First-principles data

Task: estimate the DFT-r2SCAN result for AuLa₂P₂O (C2/m, #12).
Answer: conventional cell volume 508.4 Å³ and number of formula units Z 4

Task: estimate the PET-OMat-S+D3(BJ) (machine-learned potential) result for W2SSe3 (Pmc21).
Answer: conventional cell volume 232.8 Å³ and number of formula units Z 2

Task: estimate the r2SCAN+SOC result for AuRhSr₂N (P4/mmm, #123).
Answer: conventional cell volume 109.4 Å³ and number of formula units Z 1

Task: estimate the DFT-r2SCAN result for SnSrRb₂Te₄ (I4̄2m, #121).
Answer: conventional cell volume (16 atoms) 636.9 Å³

Q: What does MACE-MPA-0 (machine-learned potential) give for Au₂NdSi₂ (I4/mmm, #139) (remark: not the ground state)?
A: The conventional cell volume (Z = 2) is 194.5 Å³.

Task: estimate the DFT-PBEsol result for cubic SrZrO3 (Pm-3m).
Answer: conventional cell volume 70.63 Å³ and number of formula units Z 1

Q: What does CHGNet 0.3.0 (machine-learned potential) give for TaLaSr₂O₆ (P4/mmm, #123)?
A: The conventional cell volume (10 atoms) is 162.6 Å³.

Task: estimate the DFT-PBEsol result for Zr3C (R-3m).
Answer: conventional cell volume (hexagonal axes, 12 atoms) 217.9 Å³

Task: estimate the DFT-HSE06 result for Ti₃ZrC₄ (I4/mmm, #139).
Answer: conventional cell volume 172.2 Å³, number of formula units Z 2 and volume per atom 10.76 Å³

Q: What does DFT-r2SCAN give for PuTlNa₂F₆ (R3, #146)?
A: The conventional cell volume (hexagonal axes, 30 atoms) is 495.6 Å³ and the volume per atom is 16.52 Å³.

Q: What does DFT-r2SCAN give for Ga₇CuBa₂ (P4̄m2, #115)?
A: The conventional cell volume is 218.0 Å³, the number of formula units Z is 1 and the volume per atom is 21.80 Å³.

Q: What does DFT-PBEsol give for awaruite (FeNi₃)?
A: The conventional cell volume (4 atoms) is 42.44 Å³ and the volume per atom is 10.61 Å³.

Q: What does DFT (LDA) give for La2O3 (P-3m1)?
A: The conventional cell volume (Z = 1) is 77.76 Å³ and the volume per atom is 15.55 Å³.

Task: estimate the DFT-PBE result for NaRbH₂ (P4/mmm, #123).
Answer: conventional cell volume 86.59 Å³ and number of formula units Z 1

Q: What does DFT-PBEsol give for Pd₃Pt₂Fe₄ (C2/m, #12)?
A: The conventional cell volume (18 atoms) is 243.0 Å³.

Q: What does DFT-PBEsol give for LaCuSi (P63/mmc)?
A: The conventional cell volume is 124.3 Å³ and the number of atoms in the cell is 6.

Q: What does DFT-r2SCAN give for Co₆CrV (P6̄m2, #187)?
A: The conventional cell volume is 87.60 Å³ and the number of atoms in the cell is 8.

Q: What does DFT-PBEsol give for Lu₈Si₅C (I4̄, #82)?
A: The conventional cell volume (28 atoms) is 571.6 Å³ and the volume per atom is 20.41 Å³.

Q: What does DFT-r2SCAN give for InCuK₂P₂ (Ibam, #72)?
A: The conventional cell volume (24 atoms) is 569.3 Å³.

Q: What does DFT-r2SCAN give for BaTe₄O₉ (C2/c, #15)?
A: The conventional cell volume is 1920 Å³ and the number of formula units Z is 8.

Q: What does DFT (LDA) give for AlB2-type ZrB2 (P6/mmm)?
A: The conventional cell volume is 29.52 Å³ and the number of atoms in the cell is 3.

Task: estimate the PET-OMat-S (machine-learned potential) result for Al₅CuTi (P4/mmm, #123).
Answer: conventional cell volume (7 atoms) 112.0 Å³

Task: estimate the DFT-PBE result for PbTi₂Ba₃O₉ (Cmmm, #65).
Answer: conventional cell volume 421.7 Å³ and number of formula units Z 2

Q: What does r2SCAN+D3(BJ) give for HfZr2SSe5 (P3m1)?
A: The conventional cell volume is 224.3 Å³ and the number of formula units Z is 1.